IrSn2 (space group I4/mmm) / r2SCAN meta-GGA / conventional cell volume (Z = 4) 260.5 Å³
GeHf₄Si (space group P4/mcc) / DFT (PBEsol) / conventional cell volume (12 atoms) 221.7 Å³ / volume per atom 18.48 Å³
C₅HfNbTaTi₂ (space group Cm) / r2SCAN meta-GGA / conventional cell volume 220.6 Å³ / number of formula units Z 2
GaN₂Sc (space group P2/m) / DFT (PBEsol) / conventional cell volume 123.9 Å³ / number of atoms in the cell 12
S₃Se₃Sn₂Zr (space group P3m1) / r2SCAN+D3(BJ) / conventional cell volume 219.9 Å³ / number of formula units Z 1 / volume per atom 24.43 Å³
Ru₂Si (space group Pnma) / PET-OMat-S (machine-learned potential) / conventional cell volume 158.9 Å³ / number of formula units Z 4
AgC₂GaV₄ (space group P6̄m2) / PET-OMAD-S (machine-learned potential) / conventional cell volume 94.97 Å³ / number of formula units Z 1 / volume per atom 11.87 Å³
Cu₄TaTi (space group Immm) / HISS / conventional cell volume (12 atoms) 160.1 Å³ / volume per atom 13.35 Å³
Ag₂Ca₈Ru (space group Cm) / r2SCAN meta-GGA / conventional cell volume 716.3 Å³ / number of formula units Z 2 / volume per atom 32.56 Å³
AsGaInN (space group R3m) / DFT (PBE) / conventional cell volume (hexagonal axes, Z = 3) 237.8 Å³ / volume per atom 19.82 Å³
B₄Mn (space group Pnnm) / r2SCAN meta-GGA / conventional cell volume (Z = 2) 72.00 Å³
Ge2BiSb3Se8 (space group C222) / PET-MAD-S 1.6 (machine-learned potential) / conventional cell volume (28 atoms) 745.3 Å³
Bi (space group Cmce) / r2SCAN+rVV10 / conventional cell volume 282.9 Å³ / number of atoms in the cell 8
FeSb₄Ti (space group P4/nbm) / r2SCAN meta-GGA / conventional cell volume 256.4 Å³ / number of formula units Z 2
CdSb (space group Pbca) / DFT (PBEsol) / conventional cell volume 459.3 Å³ / number of atoms in the cell 16 / volume per atom 28.71 Å³
O₁₀Sn₃Sr₄ (space group I4/mmm) / MACE-MPA-0 (machine-learned potential) / conventional cell volume 491.4 Å³ / number of formula units Z 2
Ag₂AlInO₄ (space group P2/m) / r2SCAN meta-GGA / conventional cell volume 102.5 Å³ / number of formula units Z 1 / volume per atom 12.81 Å³
chalcopyrite AgInS2 (space group I-42d) / DFT (PBEsol) / conventional cell volume 381.1 Å³ / number of atoms in the cell 16 / volume per atom 23.82 Å³
CsSnBr3 (space group I4/mcm) / HISS / conventional cell volume (20 atoms) 782.1 Å³
Sc2AgSn (space group Fm-3m) / r2SCAN meta-GGA / conventional cell volume (Z = 4) 338.7 Å³
AuBaGe₃ (space group I4mm) / rev-vdW-DF2 / conventional cell volume (Z = 2) 237.5 Å³ / volume per atom 23.75 Å³
Ir₂OTi₃Zn (space group Fd3̄m) / r2SCAN meta-GGA / conventional cell volume (Z = 16) 1497 Å³
Al₈In₃P₁₂Tl (space group P1) / r2SCAN meta-GGA / conventional cell volume (24 atoms) 531.4 Å³ / volume per atom 22.14 Å³
AlAs₄GaIn₂ (space group R3m) / DFT-LDA / conventional cell volume (hexagonal axes) 605.1 Å³ / number of formula units Z 3